DFT results

According to r2SCAN, RaIrGa4 (space group Pmma, no. 51) has a cell volume of 266.6 Å³ and a number of atoms in the cell of 12.
According to SCAN, B5SbAs4 (space group R3m) has a cell volume (hexagonal axes) of 436.1 Å³ and a number of formula units Z of 3.
According to MACE-MPA-0 (machine-learned potential), SrPd2As2 (space group I4/mmm, no. 139) has a cell volume of 203.4 Å³ and a number of formula units Z of 2.
According to PET-OMAD-S (machine-learned potential), Cs2CuBrCl6 (space group I4/mmm, no. 139) has a cell volume of 587.0 Å³ and a number of atoms in the cell of 20.
At the r2SCAN level, La6AuGa (space group I4/mmm) shows a cell volume (Z = 2) of 494.9 Å³.
According to optB88-vdW, CuBiNF (space group P3m1, no. 156) has a cell volume (Z = 1) of 70.93 Å³.
According to r2SCAN+rVV10, TmNi3As2 (space group C2/m, no. 12) has a cell volume of 513.0 Å³, a number of formula units Z of 6 and a volume per atom of 14.25 Å³.
According to r2SCAN+U+rVV10, Co(HSeO3)2·2H2O (space group P2_1/c, no. 14) has a cell volume of 344.8 Å³ and a number of formula units Z of 2.
According to r2SCAN, Fe6Sn2C (space group P-3m1, no. 164) has a cell volume of 117.1 Å³ and a number of formula units Z of 1.
At the r2SCAN+D3(BJ) level, PtZr2S3Te3 (space group Cm, no. 8) shows a cell volume (18 atoms) of 452.0 Å³.
At the PBE level, In6P5As (space group R3, no. 146) shows a cell volume (hexagonal axes, Z = 3) of 969.7 Å³.
At the PET-OMAD-S (machine-learned potential) level, HfTi3N4 (space group C2/m, no. 12) shows a cell volume of 157.8 Å³ and a number of formula units Z of 2.
At the r2SCAN level, LuFeC2 (space group Amm2, no. 38) shows a cell volume of 92.40 Å³, a number of formula units Z of 2 and a volume per atom of 11.55 Å³.
At the PET-MAD-S 1.6 (machine-learned potential) level, Y3PbC (space group Pm-3m, no. 221) shows a cell volume of 118.5 Å³ and a number of atoms in the cell of 5.
At the r2SCAN level, Rh2Pt (space group Immm) shows a cell volume (Z = 2) of 85.42 Å³.
According to r2SCAN, ZrCuGa5 (space group P4/mmm, no. 123) has a cell volume of 117.2 Å³ and a number of formula units Z of 1.